DFT results

When HfGe₂ (space group Fddd, orthorhombic) (same cell size and shape as TiGe₂) is calculated with PBEsol, the electron-phonon interaction constant lambda is 0.294 and the electron mean free path λ (300 K) is 14.73 nm.

We ran r2SCAN on HfMoSi (space group Ima2, orthorhombic) and found that its electron-phonon interaction constant lambda is 0.241 and its electron mean free path λ (300 K) is 6.324 nm.